[r2SCAN + spin-orbit coupling] CuAl3As2Se2 (P-4m2) (remark: The undoped crystal's own electrons and holes change the coefficient by 10 μV/K or more up to 10¹⁸ per cm³ at 900 K, and the second set's often at heavier doping and lower temperature too. Those values hang on the gap, and on giving electrons and holes the same relaxation time. r2SCAN usually makes a gap too narrow. HSE06 gives these bands a gap of 1.97 eV): undoped Seebeck coefficient (a, 900 K) = -448 μV/K, undoped Seebeck coefficient (c, 900 K) = -734 μV/K
[DFT (PBEsol)] intermetallic Ca₃Ir₂Ga (R3̄c), neutral missing iridium atom, 24-atom cell, from the pure elements: defect formation energy = 1.1 eV
[DFT (r2SCAN)] silver palladium telluride AgPd₂Te₂ (C2/m): nearest neighbours (Pd–Te) = 2.72 Å, nearest neighbours (Ag–Pd) = 2.83 Å
[DFT (r2SCAN)] intermetallic La₂MgAu₃Zn₄ (P4̄m2): electrons per atom (filled shells, Zn 3d) = 10, band centre from the Fermi level (filled shells, Zn 3d) = -7.48 eV